DFT results

V4Mn4Co in I4/mmm by r2SCAN (remark: doubtful) → unit-cell volume 234.2 Å³, number of formula units Z 2
Ge1 Pt1 Th1 in P-6m2 by PBEsol → unit-cell volume 62.85 Å³, number of atoms in the cell 3, volume per atom 20.95 Å³
ordered Ni2Si0.5Ge0.5 in P-6m2 by PBE → unit-cell volume 68.95 Å³, number of atoms in the cell 6, volume per atom 11.49 Å³
Co3 Cu2 W1 in P4/mmm by r2SCAN (remark: doubtful: it relaxed to a cell whose proportions differ from the given one's by over 8%) → unit-cell volume (6 atoms) 72.78 Å³
Ga2 Te3 in R-3m by PBE+D3(BJ) → unit-cell volume (hexagonal axes) 387.2 Å³, number of atoms in the cell 15, volume per atom 25.82 Å³
Ni1 P1 Ta1 in Pnma by r2SCAN → unit-cell volume (Z = 4) 152.9 Å³
wurtzite ZnS in P63mc by LDA → unit-cell volume 74.85 Å³, number of formula units Z 2
Na2Te in Fm-3m by PET-OMat-S (machine-learned potential) → unit-cell volume (12 atoms) 394.7 Å³, volume per atom 32.89 Å³
Hf1 Ru1 Sb1 in F-43m by r²SCAN+rVV10 → unit-cell volume (12 atoms) 245.8 Å³
Al3 As3 B5 P5 in P3m1 by PBEsol → unit-cell volume (16 atoms) 245.5 Å³, volume per atom 15.34 Å³
zinc-blende MgSe by PET-MAD-S 1.6 (machine-learned potential) → unit-cell volume (Z = 4) 211.1 Å³
O6 Sn1 Ti1 Zn2 in R3 by PBEsol → unit-cell volume (hexagonal axes, Z = 3) 322.4 Å³, volume per atom 10.75 Å³